First-principles data

formula & space group & system & functional & remark & result \\
\hline
Zr12Sn2TcSiO32 & Fmm2 & species: O2 & r2SCAN & - & reaction energy for O2 evolution 5.11 eV per molecule; mass of O2 liberated in step 1 per unit mass of starting material 1.9 % \\
Ni3(PO4)2 & No. 166 & - & r²SCAN+U & the crystal is unstable & reaction energy for O2 evolution 4.34 eV per molecule \\